Computed values

According to r2SCAN+U fit to orders, KPdCrF6 [Pmmm, no. 47] has a molecular-field Néel point (fit to ordered spin states) of 717 K.
According to r2SCAN+U fit to orders, mean field, KFeAsO4 [R-3] (transition: Néel) has a molecular-field Néel point (fit to ordered spin states) of 100 K.
According to r2SCAN+U fit to orders, LiFeF4 [I4_1md, no. 109] (transition: Néel) has a molecular-field Néel point (fit to ordered spin states) of 166 K, a Curie–Weiss temperature Θ_CW from exchange parameters fitted to magnetic orderings of -187 K, a width of the magnon spectrum from mapping the energies of magnetic orders onto a spin model of 17 meV and a magnon velocity v_m by energy-mapping analysis of 5.8 km/s.
At the r2SCAN+U+rVV10 fit to orders level, LiTl2FeCl6 [P4/mbm, no. 127] (transition: Néel) shows a molecular-field Néel point (fit to ordered spin states) of 557 K, a Curie–Weiss temperature Θ_CW from exchange parameters fitted to magnetic orderings of -584 K, a width of the magnon spectrum from mapping the energies of magnetic orders onto a spin model of 58 meV and a magnon velocity v_m by energy-mapping analysis of 29.7 km/s.
According to r2SCAN+U fit to orders, mean field, Rb3Co2O5 [C2/m] (transition: Néel) has a molecular-field Néel point (fit to ordered spin states) of 1215 K.
According to r2SCAN fit to orders, cuprous ferrite [Pna2_1, no. 33] (transition: Néel) has a molecular-field Néel point (fit to ordered spin states) of 1197 K, a Curie–Weiss temperature Θ_CW from exchange parameters fitted to magnetic orderings of -1222 K, a width of the magnon spectrum from mapping the energies of magnetic orders onto a spin model of 125 meV and a magnon velocity v_m by energy-mapping analysis of 36.4 km/s.
At the r2SCAN+U fit to orders, mean field level, NaFe2OF5 [Imm2, no. 44] (transition: Néel) shows a molecular-field Néel point (fit to ordered spin states) of 929 K.
According to r2SCAN+U fit to orders, mean field, spinel cobalt rhodite has a molecular-field Néel point (fit to ordered spin states) of 28 K.